formula & space group & case & functional & remark & result & lab value \\
\hline
triclinic GdWO$_{4}$Br & P-1 & at T = 300 K & DFT (r2SCAN) & - & volumetric heat capacity at constant volume 1.81 MJ/(m³ K) & - \\
cubic CaLaPt$_{2}$ & Fm-3m & - & DFT (r2SCAN) & - & abs. cross section per particle volume (small sphere in water, 400–700 nm) 19 μm²/μm³; abs. cross section per particle volume (small sphere in water, 700–1350 nm) 8.2 μm²/μm³ & - \\
tetragonal La$_{2}$Pd$_{3}$Ga$_{4}$Ge & P-4m2 & - & DFT (r2SCAN) & - & 4p-projected electron count per Ge site in the occupied bands 2.7; Ge 4p-band center vs. E$_{F}$ (occupied states) -3.59 eV & - \\
triclinic C$_{24}$H$_{24}$MnN$_{6}$O$_{4}$ & P-1 & - & r2SCAN+rVV10 & - & net spin moment 0.00 μ_B/atom & - \\
monoclinic SiO$_{2}$ & C2/c & - & DFT (r2SCAN) & - & electron effective mass along b 0.56 m0; conduction-band effective mass at 16° from the a axis 0.57 m0; effective electron mass at 16° to the ab-plane normal 0.59 m0 & SiO2 (amorphous): electron mass 0.5 m_e (film, tunnelling effective mass, thermally grown thin oxide, Fowler-Nordheim tunnelling) \\
monoclinic Li$_{2}$CaCeTe$_{4}$ & P2/m & - & r2SCAN+rVV10 shifted to the HSE06 gap & - & computed absorption onset energy minus bandgap 0.50 eV; photon energy hν at the 10 per micron onset of direct absorption 1.96 eV; α at 589 nm (direct transitions only) 27 per μm; ideal solar cell efficiency for a 0.5 μm thick absorber with direct absorption only 19.2 % & - \\
orthorhombic Ta$_{3}$S$_{2}$ & Aem2 & - & r2SCAN + SOC & The undoped crystal's own electrons and holes change the coefficient by 10 μV/K or more up to 10²⁰ per cm³ at 300 K, up to 10²⁰ at 600 K and up to 10²¹ at 900 K, and the second set's often at heavier doping and lower temperature too. Those values hang on the overlap, and on giving electrons and holes the same relaxation time. r2SCAN can close a real gap. HSE06 gives these bands no gap & σ$_{a}$/τ (undoped, 300 K) 8.3 ×10¹⁸ per Ω m s; σ$_{a}$/τ (undoped, 600 K) 12 ×10¹⁸ per Ω m s; σ$_{a}$/τ (undoped, 900 K) 14 ×10¹⁸ per Ω m s; intrinsic electrical conductivity in the b direction divided by the relaxation time at 300 K 1.8 ×10¹⁸ per Ω m s; intrinsic electrical conductivity in the b direction divided by the relaxation time at 600 K 2.3 ×10¹⁸ per Ω m s; intrinsic electrical conductivity in the b direction divided by the relaxation time at 900 K 3.0 ×10¹⁸ per Ω m s & - \\
Li3Sr2NbN4 & Pnnm & (011) surface, ending in Li over Li and N & DFT (r2SCAN) & - & out-of-plane displacement of outer lithium atoms (positive away from the slab centre) -0.19 Å & - \\
Al5PAs2Sb2 & R3m & - & rev-vdW-DF2 & - & computed energy band gap 0.59 eV & - \\
tetragonal InAlP$_{2}$ & I-42d & C substituting for P (CP), growth conditions most conducive to defect formation & r2SCAN with HSE06 band edges & - & formation energy with the Fermi level at midgap 1.81 eV & - \\
monoclinic HfO$_{2}$ & - & Ta–S defect pair (TaHf–SO) & DFT (r2SCAN) & some electrons of S_O–Ta_Hf(-2) may be the host's own; a level of S_O–Ta_Hf may be missing & E(-1/-2) - E$_{VBM}$ 4.74 eV & - \\
tetragonal Ti$_{2}$Co$_{2}$Ni$_{2}$GaAl & P-4m2 & - & DFT (r2SCAN) & - & elastic constant C$_{11}$ 337 GPa; elastic constant C$_{12}$ 62.5 GPa; elastic constant C$_{13}$ 131 GPa; elastic constant C$_{33}$ 269 GPa; elastic constant C$_{44}$ 137 GPa; elastic constant C$_{66}$ 68.9 GPa & - \\
rhombohedral Bi$_{6}$PuO$_{12}$ & R-3 & - & DFT (r2SCAN) & - & V/N 16.1 Å³/atom & - \\
orthorhombic Sc$_{3}$Ni$_{4}$Sn$_{4}$ & Immm & - & DFT (r2SCAN) & - & 3d-projected electron count per Sc site in the occupied bands 1.9; Sc 3d-band center vs. E$_{F}$ (occupied states) -2.04 eV; 3d-projected electron count per Ni site in the occupied bands 9.0; Ni 3d-band center vs. E$_{F}$ (occupied states) -1.75 eV; 5s-projected electron count per Sn site in the occupied bands 1.4; Sn 5s-band center vs. E$_{F}$ (occupied states) -8.18 eV & - \\
ErZnGa & P63mc & - & DFT (r2SCAN) & - & bulk resistivity times mean free path along the axis where the product is largest 110 ×10⁻¹⁶ Ω m² & - \\
rhombohedral MnSc$_{2}$TiO$_{6}$ & R3 & - & r2SCAN+U & - & elastic constant C$_{11}$ 312 GPa; elastic constant C$_{12}$ 157 GPa; elastic constant C$_{13}$ 108 GPa; elastic constant C$_{33}$ 251 GPa; elastic constant C$_{44}$ 71.8 GPa; elastic constant C$_{14}$ 14.2 GPa & - \\
orthorhombic AgNi(CN)$_{4}$(0 0 1) surface & Cmcm & - & the study of adsorption in HSE06+D4 (starting from r2SCAN+rVV10's structures) & - & CO adsorption energy (HSE06+D4) -0.14 eV & - \\
monoclinic BiAlS$_{3}$ & P2$_{1}$/c & - & r2SCAN+rVV10 & - & average on-site IFC (Bi) 114 N/m; average on-site IFC (Al) 159 N/m; average on-site IFC (S) 128 N/m & - \\
monoclinic Sc$_{5}$O$_{2}$ & C2/c & C substituting for O (CO), 25% C doping & hybrid DFT (HSE06) & - & density of states within about 0.4 eV of the Fermi energy 0.695 states/eV per atom & - \\
PbTi3O7 & P21/m & F on O's site, site 2e at 0.83 0.25 0.94, in the growth that favours it most & r2SCAN with HSE06 band edges & further charges may be stable & formation energy with the Fermi level at midgap -0.55 eV & - \\
tetragonal MnCo$_{2}$Al$_{3}$ & P4/mmm & - & DFT (r2SCAN) & doubtful: the cell isn't fully relaxed & V/N 12.0 Å³/atom & - \\
monoclinic Hf$_{2}$TiGeO$_{8}$ & P2/m & neutral F interstitial (F$_\text{i}$), 24-atom supercell & WC & - & cell spin magnetic moment 1 μ_B; maximum site-projected spin moment 0.311 μ_B & - \\
orthorhombic TlMnZrTe$_{3}$ & Cmcm & - & r2SCAN+rVV10 & - & magnitude of the spin contribution to the manganese magnetic moment in the presence of SOC 4.07 μ_B; magnitude of the spin contribution to the zirconium magnetic moment in the presence of SOC 0.34 μ_B; net spin moment μ$_{S}$ from a spin-orbit calculation 4.00 μB per formula unit & - \\
triclinic Cu$_{2}$F$_{5}$ & P-1 & - & DFT (r2SCAN) & - & 3d-projected electron count per Cu site in the occupied bands 8.9; band center ε_3d − E$_{VBM}$ of occupied Cu states -3.00 eV; 2p-projected electron count per F site in the occupied bands 5.6; band center ε_2p − E$_{VBM}$ of occupied F states -3.62 eV & - \\